Computed values

Au₅InSr in I4̄m2; r2SCAN+rVV10; cell volume per atom 20.4 Å³ per atom
Hf₅Mo₄ in P3̄m1; PET-OMat-S (machine-learned potential); single-crystal elastic constant C44 38.37 GPa; νH 0.380; aggregate compressional wave velocity VP 3.854 km/s; polycrystalline shear wave velocity 1.698 km/s; Debye temperature from elastic constants 214.0 K
CrTaTe₄ in C2/m; r2SCAN+rVV10; density of states at the Fermi level 0.13 per eV per atom
BaPdPtSb₂ in I4/mmm; DFT (r2SCAN); Tc using a Morel–Anderson pseudopotential μ* of 0.10 0.71 K; Tc using a Morel–Anderson pseudopotential μ* of 0.16 0.14 K
rock-salt TlBr in Fm-3m; r2SCAN+rVV10 and r2SCAN; electron–LO-phonon coupling constant αe 2.51; polaron binding energy for electrons 37 meV; electron polaron mass 0.51 m_e; dimensionless Fröhlich hole–phonon coupling constant 2.82; polaron binding energy for holes 42 meV; polaron-renormalized hole effective mass 0.69 m_e
SrCaMgBiSb in Cmc21; PET-OMAD-S (machine-learned potential); Voigt–Reuss–Hill shear modulus 23.33 GPa; Hill-averaged Young's modulus 56.83 GPa; νH 0.218; aggregate compressional wave velocity VP 3.544 km/s; polycrystalline shear wave velocity 2.129 km/s; Debye temperature from elastic constants 222.8 K
HfMn5Al7 in Imm2; DFT (r2SCAN); total magnetic moment per atom 0.00 Bohr magnetons per atom
SnO₂(101) (rutile structure) with a Ni(111) overlayer; r2SCAN+rVV10 with HSE06 band edges; φBn 0.10 eV
AlGaPSb in P4̄m2; DFT-PBEsol; polycrystalline shear wave velocity 2.962 km/s; Debye temperature from elastic constants 338.5 K
Ca₁₃F₄₃In₆ in R3; DFT (r2SCAN); Ca 3d partial density of states at the Fermi level per eV per Ca atom 0.005; In 5s partial density of states at the Fermi level per eV per In atom 0.63; In 5p partial density of states at the Fermi level per eV per In atom 0.017; F 2p partial density of states at the Fermi level per eV per F atom 0.030
BIn₂Ir₂ in Immm; DFT (r2SCAN); position of the reflectivity dip 470 nm; dip reflectance 31 %
Ba₂Br₅Cs in P2₁/c; r2SCAN+rVV10; mh at 10° to the (100) plane normal 4.6 m_e; hole effective mass along the b axis 4.7 m_e; valence-band hole effective mass at an angle of 10° to c 12 m_e
SrLaMgSbO6 in Pc; hybrid DFT (HSE06); calculated direct gap Eg^dir 5.58 eV
Br₁₂Cs₄NaPu₃ in C2/m; r2SCAN+U; formation energy -2.01 eV/atom
K3CrMo2O6 in C2/m; DFT-PBEsol (remark: not the ground state); cell volume per atom 11.9 Å³ per atom
PSnSr in P4/nmm; r2SCAN+rVV10; bulk elastic modulus 47 GPa
C₇H₅O₂Cl in P1̄; r2SCAN+rVV10; single-crystal elastic constant C11 17.5 GPa; single-crystal elastic constant C12 8.6 GPa; single-crystal elastic constant C13 7.6 GPa; single-crystal elastic constant C22 18.7 GPa; single-crystal elastic constant C23 17.3 GPa; single-crystal elastic constant C33 34.8 GPa
Bi₂O₅Te in P2₁/c; DFT (r2SCAN); average Bader charge of Bi 1.95 e; average Bader charge of Te 2.33 e; average Bader charge of O -1.25 e
Pt in Im3̄m; BEEF-vdW; electronic density of states near the Fermi level (within about 0.2 eV) 1.042 states/eV per atom; mean carrier speed at the Fermi energy 6.416 10⁵ m/s
As₄CaMg₅ in P3̄m1; DFT (r2SCAN); effective mass of electrons 0.38 m_e
BaCrF₈Sn₂ in P1̄, at 300 K; r2SCAN+U+rVV10; intragrain lattice thermal conductivity along a for a grain size of 100 nm 1.4 W/(m K); b-axis lattice thermal conductivity of a single 100 nm grain 1.1 W/(m K); c-axis κph within one 100 nm crystallite 1.2 W/(m K)
CdF₆GaRb in Imma; DFT (r2SCAN); E above hull 19 meV/atom; cohesive energy 3.93 eV/atom; theoretical density 4.53 g/cm³
NV in I4₁md; r2SCAN shifted to the HSE06 gap; calculated energy difference ΔE (absorption onset minus band gap) 0.22 eV; photon energy at which the direct absorption coefficient reaches 10 μm⁻¹ 1.20 eV; α_dir(589 nm) 66 per μm; ideal PCE at 0.5 μm absorber thickness (direct transitions only) 8.4 %
PdSb₃Ta₂ in P4̄m2; DFT (r2SCAN); formation energy -0.13 eV/atom